First-principles data

Na5BaBi2 in I41/amd by r2SCAN → unit cell volume (32 atoms) 983.7 Å³
CsRb3Cl4 in Im-3m by PBE0 → volume of the conventional unit cell 521.8 Å³, number of formula units Z 2, volume per atom 32.61 Å³
NiGaF5 in C2 by r2SCAN+U → unit-cell volume 1569 Å³, number of atoms in the cell 140
BiSb7Te12 in R3m by PBE+D3(BJ) → conventional cell volume (hexagonal axes) 1888 Å³, number of formula units Z 3
NiPt2Se6 in R-3 by rVV10 → volume of the conventional unit cell (hexagonal axes) 562.6 Å³, number of formula units Z 3
Hg2PbSiP4 in I-4 by SG4 → unit cell volume (16 atoms) 375.0 Å³
Ti3Te4 in C2/m by PBE → cell volume (14 atoms) 339.4 Å³, volume per atom 24.24 Å³
BaBeS2 in I-4m2 by r2SCAN+rVV10 → volume of the unit cell 165.0 Å³, number of formula units Z 2
Nb2AsP in Cm by BEEF-vdW → cell volume 269.9 Å³, number of formula units Z 4
CsAu3Se2 in P-3m1 by vdW-DF-cx (remark: doubtful: it relaxed to a cell whose proportions differ from the given one's by over 8%) → unit cell volume 168.3 Å³, number of atoms in the cell 6
Ag2InGaTe4 in I-4 by r2SCAN → volume of the conventional unit cell 518.1 Å³, number of formula units Z 2, volume per atom 32.38 Å³
Ca2SrI6 in P-62m by vdW-DF2 → conventional cell volume 357.0 Å³, number of atoms in the cell 9